Computed values

F4V (P21/c, #14)
functional: r2SCAN+U+rVV10
maximum local moment m_max: 0.75 μ_B
saturation magnetization: 0.00 T
energy of the lowest non-ferromagnetic order relative to the ferromagnetic state: -6 meV per magnetic atom

FeGe16Si6O44(PO4) (P1)
functional: r2SCAN meta-GGA
remark: the magnetic order is undecided
maximum local moment m_max: 3.74 μ_B